Crystal	Symmetry	Case	Method	Remark	Result
monoclinic Zn3Cu5La14Sr2O32	Pm, no. 6	-	r2SCAN	-	distance between the nearest copper and oxygen atoms 1.89 Å; distance between the nearest zinc and oxygen atoms 1.93 Å; distance between the nearest lanthanum and oxygen atoms 2.24 Å; distance between the nearest strontium and oxygen atoms 2.42 Å
ScMnB4	P6/mmm	-	r2SCAN	-	ρλ along the worst axis 13.5 ×10⁻¹⁶ Ω m²; transport spin polarization Pt 3 %
C12H8Br2AuN4	P-1	at 10 GPa	r2SCAN+D4	doubtful: the average over energy may be far from the value at the Fermi level itself, and can even change the other way	mean density of states in a window of roughly ±0.4 eV centred on EF 0.101 states/eV per atom
P21 HfZrO4(001) [ferroelectric hafnia (100)] on Pm-3m Ca3SnO(100)	-	-	r2SCAN+rVV10	-	work of separation 1.28 J/m²; smallest cross-interface atomic separation 2.09 Å; interface dipole (ID) 2.06 eV
tetragonal intermetallic MgIr2Ga	P4/mmm, no. 123	-	r2SCAN	-	reflectance at 450 nm 45 %; reflectance at 550 nm 45 %; reflectance at 633 nm 41 %; reflectance at 650 nm 40 %
monoclinic Rb3Ce2CdS6 (rubidium cerium cadmium sulfide)	C2/m, no. 12	-	r2SCAN+rVV10	-	Ce 5d PDOS at EF (states/eV/Ce atom) 0.005; Ce 4f PDOS at EF (states/eV/Ce atom) 5.34; Cd 4d PDOS at EF (states/eV/Cd atom) 0.00; S 3p PDOS at EF (states/eV/S atom) 0.003
rhombohedral intermetallic Ti2V2W3	R-3m, no. 166	-	SevenNet-0 (machine-learned potential)	-	lowest zone-center optical phonon frequency (negative if imaginary) 82.50 cm^-1
orthorhombic intermetallic LaNiZn2	Cmcm, no. 63	-	r2SCAN	-	elastic tensor component C11 127 GPa; elastic tensor component C12 54.6 GPa; elastic tensor component C13 89.0 GPa; elastic tensor component C22 108 GPa; elastic tensor component C23 49.3 GPa; elastic tensor component C33 103 GPa
monoclinic Cd2PdF8 (cadmium palladium fluoride)	C2/m, no. 12	-	r2SCAN	-	distance between the nearest palladium and fluorine atoms 1.91 Å; distance between the nearest cadmium and fluorine atoms 2.23 Å
LuHf3Be4Ge4	P-6m2	(10-11) surface	PBEsol	-	specific surface energy 2.12 J/m²
film of orthorhombic ScSi (010) on tetragonal AlInAs2 (100) [zincblende (110)]	-	-	r2SCAN+rVV10 with HSE06 band edges	this method failed a lab check: a barrier's change between two metals on one substrate	Ec − EF at the interface 0.56 eV; EF − Ev at the interface 0.84 eV
LiLaTe2	P3m1	-	TM	doubtful: the cell isn't fully relaxed	me* 0.77 m₀